Calculated properties

Ca-Pd compound Ca4Pd3 (C2/m, no. 12)
functional: r²SCAN
worst-axis resistivity scaling figure of merit ρ0 × λ: 26.4 ×10⁻¹⁶ Ω m²

Fe-Rh-Ir compound FeRhIr2 (I4/mmm, no. 139)
functional: r²SCAN
worst-axis resistivity scaling figure of merit ρ0 × λ: 8.48 ×10⁻¹⁶ Ω m²
degree of spin polarization of the current: 5 %

Mn-Pd-Al compound Mn2Pd3Al (P2/m, no. 10)
functional: r²SCAN
worst-axis resistivity scaling figure of merit ρ0 × λ: 27.7 ×10⁻¹⁶ Ω m²

ordered LaHf0.5Zr0.5Pt (Ibam, no. 72)
functional: r²SCAN
worst-axis resistivity scaling figure of merit ρ0 × λ: 15.7 ×10⁻¹⁶ Ω m²

Sc4Nb2N3S3 (C2/c, no. 15)
functional: r²SCAN
worst-axis resistivity scaling figure of merit ρ0 × λ: 60.0 ×10⁻¹⁶ Ω m²

Sr2PdCuAl4 (Amm2)
functional: r²SCAN
worst-axis resistivity scaling figure of merit ρ0 × λ: 20.3 ×10⁻¹⁶ Ω m²

Nb-Ru-Ir compound Nb4Ru4Ir (I4/mmm, no. 139)
functional: r²SCAN
worst-axis resistivity scaling figure of merit ρ0 × λ: 22.0 ×10⁻¹⁶ Ω m²

ordered Ba0.5Ca0.5RhN (P-4m2, no. 115)
functional: r²SCAN
worst-axis resistivity scaling figure of merit ρ0 × λ: 88.7 ×10⁻¹⁶ Ω m²

Sc-Mg-Co compound ScMg2Co9 (R-3m, no. 166)
functional: r²SCAN
worst-axis resistivity scaling figure of merit ρ0 × λ: 17.3 ×10⁻¹⁶ Ω m²
degree of spin polarization of the current: 66 %

Y-Sc-Cu compound Y2Sc3Cu2 (C2/m, no. 12)
functional: r²SCAN
worst-axis resistivity scaling figure of merit ρ0 × λ: 62.2 ×10⁻¹⁶ Ω m²

FeIr2 (C2/m)
functional: r²SCAN
worst-axis resistivity scaling figure of merit ρ0 × λ: 29.7 ×10⁻¹⁶ Ω m²

tungsten nitride WN (Pnma, no. 62)
functional: r²SCAN
worst-axis resistivity scaling figure of merit ρ0 × λ: 19.3 ×10⁻¹⁶ Ω m²

Ba-Pt-Ga compound BaPt4Ga6 (P-6m2, no. 187)
functional: r²SCAN
worst-axis resistivity scaling figure of merit ρ0 × λ: 23.1 ×10⁻¹⁶ Ω m²

Ti-Pd-Cu compound TiPdCu (Pnma, no. 62)
functional: r²SCAN
worst-axis resistivity scaling figure of merit ρ0 × λ: 22.8 ×10⁻¹⁶ Ω m²

Y-Ni-Ru compound Y2Ni3Ru (R-3m, no. 166)
functional: r²SCAN
worst-axis resistivity scaling figure of merit ρ0 × λ: 16.1 ×10⁻¹⁶ Ω m²

CsAg2P2Se6 (P-1)
functional: r2SCAN+rVV10
worst-axis resistivity scaling figure of merit ρ0 × λ: 191 ×10⁻¹⁶ Ω m²